Compound & Space group & System & Theory & Remark & Result \\
\hline
SrTiSi2O7 & Cmcm & electrons & HSE06+SOC & - & highest power factor over relaxation time (300 K) 14 ×10¹⁰ W/(m K² s); highest power factor over relaxation time (600 K) 19 ×10¹⁰ W/(m K² s); highest power factor over relaxation time (900 K) 17 ×10¹⁰ W/(m K² s) \\
barium hexafluoroplatinate (BaPtF$_6$) & R$\bar{3}$m & hole transport & r2SCAN+SOC & The holes are so heavy that they may hop rather than move in bands, which the calculation assumes & highest power factor over relaxation time (300 K) 2.9 ×10¹⁰ W/(m K² s); highest power factor over relaxation time (600 K) 1.6 ×10¹⁰ W/(m K² s); highest power factor over relaxation time (900 K) 1.1 ×10¹⁰ W/(m K² s) \\
CsTbS2 & R-3m & holes & r2SCAN+SOC & - & highest power factor over relaxation time (300 K) 7.9 ×10¹⁰ W/(m K² s); highest power factor over relaxation time (600 K) 30 ×10¹⁰ W/(m K² s); highest power factor over relaxation time (900 K) 51 ×10¹⁰ W/(m K² s) \\
BaLaAuSe$_2$S & Cmcm & hole transport & r2SCAN+SOC & - & highest power factor over relaxation time (with a coefficient of at least 100 microvolt per K, 300 K) 3.7 ×10¹⁰ W/(m K² s) \\
YCu$_2$ScO$_4$ & P$\bar{3}$m1 & hole transport & r2SCAN+SOC & - & highest power factor over relaxation time (300 K) 44 ×10¹⁰ W/(m K² s); highest power factor over relaxation time (600 K) 61 ×10¹⁰ W/(m K² s); highest power factor over relaxation time (900 K) 68 ×10¹⁰ W/(m K² s) \\
tantalum pentoxide (Ta$_2$O$_5$) & C2 & hole transport & r2SCAN+SOC & - & highest power factor over relaxation time (with a coefficient of at least 100 microvolt per K, 300 K) 12 ×10¹⁰ W/(m K² s) \\
SrSnSeS & Pmm2 & negative charge carriers (e⁻) & HSE06+SOC & - & highest power factor over relaxation time (with a coefficient of at least 100 microvolt per K, 300 K) 2.0 ×10¹⁰ W/(m K² s); highest power factor over relaxation time (with a coefficient of at least 100 microvolt per K, 600 K) 7.2 ×10¹⁰ W/(m K² s); highest power factor over relaxation time (with a coefficient of at least 100 microvolt per K, 900 K) 18 ×10¹⁰ W/(m K² s) \\
CdGeAsP & I2$_1$2$_1$2$_1$ & hole transport & r2SCAN+SOC & The undoped crystal's own electrons and holes change the coefficient by 10 μV/K or more up to 10¹⁸ per cm³ at 900 K, and the second set's often at heavier doping and lower temperature too. Those values hang on the gap, and on giving electrons and holes the same relaxation time. r2SCAN usually makes a gap too narrow. HSE06 gives these bands a gap of 1.07 eV & highest power factor over relaxation time (with a coefficient of at least 100 microvolt per K, 300 K) 7.4 ×10¹⁰ W/(m K² s); highest power factor over relaxation time (with a coefficient of at least 100 microvolt per K, 600 K) 31 ×10¹⁰ W/(m K² s) \\
TlH2PO3 & Pna21 & holes & r2SCAN+SOC & - & highest power factor over relaxation time (300 K) 10 ×10¹⁰ W/(m K² s); highest power factor over relaxation time (600 K) 19 ×10¹⁰ W/(m K² s); highest power factor over relaxation time (900 K) 23 ×10¹⁰ W/(m K² s) \\
AgAl(SO$_4$)$_2$ & C2/m & negative charge carriers (e⁻) & r2SCAN+SOC & - & highest power factor over relaxation time (300 K) 3.2 ×10¹⁰ W/(m K² s); highest power factor over relaxation time (600 K) 8.7 ×10¹⁰ W/(m K² s); highest power factor over relaxation time (900 K) 15 ×10¹⁰ W/(m K² s) \\
Y$_3$BiO$_3$ & C2/m & hole transport & r2SCAN+SOC & The undoped crystal's own electrons and holes change the coefficient by 10 μV/K or more up to 10¹⁹ per cm³ at 600 K and up to 10¹⁹ at 900 K, and the second set's often at heavier doping and lower temperature too. Those values hang on the gap, and on giving electrons and holes the same relaxation time. r2SCAN usually makes a gap too narrow. HSE06 gives these bands a gap of 0.70 eV & highest power factor over relaxation time (300 K) 18 ×10¹⁰ W/(m K² s); highest power factor over relaxation time (600 K) 43 ×10¹⁰ W/(m K² s); highest power factor over relaxation time (900 K) 65 ×10¹⁰ W/(m K² s) \\
ZnGaAlTe$_4$ & I$\bar{4}$ & hole transport & r2SCAN+SOC & - & highest power factor over relaxation time (300 K) 6.6 ×10¹⁰ W/(m K² s); highest power factor over relaxation time (600 K) 20 ×10¹⁰ W/(m K² s); highest power factor over relaxation time (900 K) 37 ×10¹⁰ W/(m K² s) \\
C12H10Cl2HgN2O4 & P-1 & electrons & r2SCAN+SOC & The electrons are so heavy that they may hop rather than move in bands, which the calculation assumes & highest power factor over relaxation time (300 K) 3.9 ×10¹⁰ W/(m K² s); highest power factor over relaxation time (600 K) 7.5 ×10¹⁰ W/(m K² s); highest power factor over relaxation time (900 K) 8.9 ×10¹⁰ W/(m K² s) \\
ordered SnSe$_{1.5}$S$_{0.5}$ & P$\bar{1}$ & negative charge carriers (e⁻) & HSE06+SOC & - & highest power factor over relaxation time (300 K) 8.4 ×10¹⁰ W/(m K² s); highest power factor over relaxation time (600 K) 23 ×10¹⁰ W/(m K² s); highest power factor over relaxation time (900 K) 38 ×10¹⁰ W/(m K² s) \\